| crystal | symmetry | case | method | remark | result |
|---|---|---|---|---|---|
| CaIn2P2 | P63/mmc | at 600 K | r²SCAN | - | κ_lat 2.8 W m⁻¹ K⁻¹; phonon thermal conductivity of the isotopically pure crystal 2.9 W m⁻¹ K⁻¹; lattice thermal conductivity of a polycrystal with 100 nm grains 1.9 W m⁻¹ K⁻¹; thermal diffusivity due to phonons 1.7 mm²/s; volumetric heat capacity at constant volume 1.64 MJ/(m³ K); heat-capacity-weighted anharmonic phonon linewidth as a percentage of frequency 3.4 |
| KBiGeS4 | P21/c | at 300 K | r2SCAN+rVV10 | - | a-axis phonon thermal conductivity κph 0.67 W m⁻¹ K⁻¹; b-direction phonon thermal conductivity kph 0.48 W m⁻¹ K⁻¹; c-axis phonon thermal conductivity kph 0.41 W m⁻¹ K⁻¹ |
| α-TiNBr | Pmmn | at 300 K | r2SCAN+rVV10 | - | κ_lat 10 W m⁻¹ K⁻¹; phonon thermal conductivity of the isotopically pure crystal 11 W m⁻¹ K⁻¹; lattice thermal conductivity of a polycrystal with 100 nm grains 6.7 W m⁻¹ K⁻¹; thermal diffusivity due to phonons 5.7 mm²/s; volumetric heat capacity at constant volume 1.83 MJ/(m³ K); heat-capacity-weighted anharmonic phonon linewidth as a percentage of frequency 2.0 |
| V5Se4 | C2/m, no. 12 | at 300 K | r²SCAN | metallic, and in good metals electrons carry most of the heat; the lattice part leaves out scattering by electrons, so may be too high | κ_lat 7.6 W m⁻¹ K⁻¹; phonon thermal conductivity of the isotopically pure crystal 7.8 W m⁻¹ K⁻¹; lattice thermal conductivity of a polycrystal with 100 nm grains 4.9 W m⁻¹ K⁻¹; thermal diffusivity due to phonons 3.6 mm²/s; volumetric heat capacity at constant volume 2.09 MJ/(m³ K); heat-capacity-weighted anharmonic phonon linewidth as a percentage of frequency 0.65 |
| Sr3In2P4 | Pnnm | at 600 K | r2SCAN+rVV10 | - | a-axis phonon thermal conductivity κph 1.0 W m⁻¹ K⁻¹; b-direction phonon thermal conductivity kph 1.1 W m⁻¹ K⁻¹; c-axis phonon thermal conductivity kph 2.2 W m⁻¹ K⁻¹ |
| CoPdF6 | R-3, no. 148 | at 300 K | r2SCAN+U | - | a-axis phonon thermal conductivity κph 9.1 W m⁻¹ K⁻¹; b-direction phonon thermal conductivity kph 9.1 W m⁻¹ K⁻¹; c-axis phonon thermal conductivity kph 13 W m⁻¹ K⁻¹ |
| La2S3 | Pnma | at 600 K | r2SCAN+rVV10 | - | κ_lat 1.5 W m⁻¹ K⁻¹; phonon thermal conductivity of the isotopically pure crystal 1.5 W m⁻¹ K⁻¹; lattice thermal conductivity of a polycrystal with 100 nm grains 1.3 W m⁻¹ K⁻¹; thermal diffusivity due to phonons 0.92 mm²/s; volumetric heat capacity at constant volume 1.63 MJ/(m³ K); heat-capacity-weighted anharmonic phonon linewidth as a percentage of frequency 3.9 |
| orthorhombic Li2NiO2 | - | at 600 K | r2SCAN+U | - | a-axis phonon thermal conductivity κph 27 W m⁻¹ K⁻¹; b-direction phonon thermal conductivity kph 7.1 W m⁻¹ K⁻¹; c-axis phonon thermal conductivity kph 9.3 W m⁻¹ K⁻¹ |